Calculated properties

With r2SCAN+rVV10, we obtain for (NO)F·3HF (Cc) a magnetic moment per formula unit of 0.00 μB.

Calculations on NiHfWO6 (P4_2nm) with r2SCAN+U (remark: the magnetic order is undecided) yield a magnetic moment per formula unit of 2.00 μB.

With HSE06 hybrid DFT, we obtain for hexagonal Laves phase LaOs2 a magnetic moment per formula unit of 0.32 μB.

Calculations on Li11TiSb5 (Cm) with r2SCAN meta-GGA yield a magnetic moment per formula unit of 0.00 μB.